Computed values

Q: What does DFT (r2SCAN) give for the neutral O vacancy (V_{O}) in PdK2O2 in Immm, no. 71?
A: The vacancy-induced change in total magnetic moment is 0.00 μ_B.

Task: estimate the DFT (r2SCAN) result for the neutral Se vacancy (V_{Se}) in DyCsSe2 in R-3m, no. 166 (remark: 4f moments left out).
Answer: vacancy-induced change in total magnetic moment 0.96 μ_B